First-principles data

compound, symmetry, case, experiment, functional, remark, result
OSeZr, "P213, no. 198", -, -, r²SCAN, -, modulus of rigidity 55.0 GPa; Young's modulus (Y) 145 GPa; transverse contraction ratio 0.32; density 6.19 g/cm³; K 133 GPa; universal elastic anisotropy (AU) 0.05
HfTi5N5, C2/m, -, -, r²SCAN, -, net magnetic moment μ 0.00 μ_B/atom
Cu, "Fm-3m, no. 225", "zinc–vacancy pair moving on the copper sublattice, fcc", "Cu (fcc, Fm-3m): activation energy of diffusion 45.6 kcal/mol (for Zn)", r²SCAN, -, energy barrier for three-dimensional migration 0.80 eV; highest transition state energy for dopant hopping 0.58 eV; activation energy of diffusion 1.89 eV; formation energy of a vacancy 1.18 eV; E_bind of the vacancy-impurity complex (attractive if > 0) 0.09 eV
a-Te0.4Se0.38Sb0.22, -, -, -, r2SCAN+rVV10, a learned potential made the glass, "vibrational specific heat (harmonic, T = 100 K) 0.187 J g⁻¹ K⁻¹; vibrational specific heat (harmonic, T = 150 K) 0.209 J g⁻¹ K⁻¹; vibrational specific heat (harmonic, T = 200 K) 0.218 J g⁻¹ K⁻¹; vibrational specific heat (harmonic, T = 250 K) 0.223 J g⁻¹ K⁻¹; vibrational specific heat (harmonic, T = 300 K) 0.225 J g⁻¹ K⁻¹; vibrational specific heat (harmonic, T = 400 K) 0.228 J g⁻¹ K⁻¹"
Ba4N4Ti, "P-1, no. 2", hydrogen interstitial (H(i)), -, r2SCAN with HSE06 band edges, -, (1+/1-) defect level above the top of the valence band 1.05 eV; (1+/1-) defect level below the bottom of the conduction band 0.62 eV
Cl8Cs3PbTl3, "R-3m, no. 166", -, -, r2SCAN+rVV10, -, E_above_hull 57 meV atom⁻¹; atomization energy per atom 3.20 eV per atom; density 4.35 g/cm³; formation enthalpy with spin-orbit coupling -1.608 eV per atom
AuFrKSb, "P21/m, no. 11", -, -, HSE, -, theoretical smallest direct gap 1.17 eV; theoretical electronic band gap Eg with SOC included 0.95 eV; theoretical lowest direct energy gap with spin–orbit effects 1.10 eV
ordered Sn0.125Ge0.125Si0.75, "P3m1, no. 156", "gallium incorporated on the germanium sublattice (Ga(Ge)), 1 of 4 replaced", -, GGA-PBEsol, -, DOS within ~0.4 eV of EF 0.104 states/eV per atom
ILi2RbTe, "I4mm, no. 107", -, -, r2SCAN+rVV10, -, ab-plane hole mass 0.84 m₀; effective hole mass along the crystallographic c axis 32 m₀
Pnma Sb2S3 (100)/F-43m AlAs (110) junction, -, -, -, r2SCAN+rVV10, -, interfacial work of separation 0.40 J m-2; minimum distance across the interface d_min 2.40 Å; interface dipole potential -0.86 eV
InNaSe2, "R-3m, no. 166", geometry optimized with r2SCAN, -, G₀W₀@r2SCAN, -, theoretical band gap 2.28 eV
KYTeS, R3m, -, -, r2SCAN+rVV10, -, volume per atom 29.9 Å³/atom
post-perovskite CaIrO3, -, -, -, r²SCAN, -, heat of formation -1.90 eV per atom
Br2Pb3Te2, "C2/m, no. 12", (001)-plane biaxial strain: -0.75%, -, TASK, -, theoretical band gap 2.17 eV
FeGa3, P42/mnm, -, -, r²SCAN, -, modulus of rigidity 75 GPa; Young's modulus (Y) 186 GPa
Rb4MgP2, R-3m, on the lattice of Rb4CdP2, -, HSE, -, lowest zone-centre optic mode frequency (negative when imaginary) 38.81 cm^-1